Formula	Symmetry	System	Theory	Result
O1-nickel dioxide	-	vanadium-on-Ni substitution	HSE06	(+1/0) defect level above the top of the valence band 1.28 eV; (+1/0) defect level below the bottom of the conduction band 1.20 eV; (0/-1) defect level above the top of the valence band 2.29 eV; (0/-1) defect level below the bottom of the conduction band 0.19 eV
Mg3P2	Ia-3	S on P's site, site 24d at 0.27 0 0.25	r2SCAN with HSE06 band edges	(+1/0) defect level above the top of the valence band 2.20 eV; (+1/0) defect level below the bottom of the conduction band 0.04 eV